{"compound": "PdCr2V3", "space_group": "P4/mmm, tetragonal", "method": "DFT (r2SCAN)", "magnetic polarization J [T]": 0.15, "DOS spin polarization at EF [%]": 79}
{"compound": "ZrAmCrEuO6", "space_group": "F-43m, cubic", "method": "r²SCAN+U", "magnetic polarization J [T]": 1.47, "DOS spin polarization at EF [%]": 100}
{"compound": "PtRhCoFe", "space_group": "I-4m2, tetragonal", "method": "DFT (r2SCAN)", "magnetic polarization J [T]": 1.44, "DOS spin polarization at EF [%]": -45}
{"compound": "CuZrMg", "space_group": "P-62m, hexagonal", "method": "DFT (r2SCAN)", "magnetic polarization J [T]": 0.12, "DOS spin polarization at EF [%]": -18}
{"compound": "Zn11Ce3", "space_group": "Immm, orthorhombic", "method": "DFT (r2SCAN)", "magnetic polarization J [T]": 0.16}
{"compound": "Gd2V2O7", "space_group": "Fd-3m", "method": "DFT (r2SCAN)", "magnetic polarization J [T]": 0.82, "DOS spin polarization at EF [%]": 100}
{"compound": "Sn3La9N2", "space_group": "P-3m1, trigonal", "method": "DFT (r2SCAN)", "magnetic polarization J [T]": 0.088, "DOS spin polarization at EF [%]": 12}
{"compound": "Pt5FeTi4", "space_group": "P4/mmm, tetragonal", "method": "DFT (r2SCAN)", "magnetic polarization J [T]": 0.033, "DOS spin polarization at EF [%]": -47}
{"compound": "Rh2Ni3Fe", "space_group": "C2/m, monoclinic", "method": "DFT (r2SCAN)", "magnetic polarization J [T]": 1.12, "DOS spin polarization at EF [%]": -53}
{"compound": "ZnCu5Ni6", "space_group": "Immm, orthorhombic", "method": "DFT (r2SCAN)", "magnetic polarization J [T]": 0.15, "DOS spin polarization at EF [%]": -50}
{"compound": "V3O2F6", "space_group": "P-1, triclinic", "method": "r²SCAN+U", "magnetic polarization J [T]": 0.46}